Crystal	Space group	System	Theory	Remark	E_form [eV]
PtPdGeSi	Pm	neutral Ge vacancy (next to 2 Pd, 4 Pt and 2 Si), 32-atom cell, from the pure elements	r²SCAN	doubtful: it includes the strain energy of another functional's geometry	0.43
Co1 Mg1 O2	Pc	Mg_i^{0}, 32-atom cell, from the pure elements	r²SCAN	doubtful: it includes the strain energy of another functional's geometry	0.73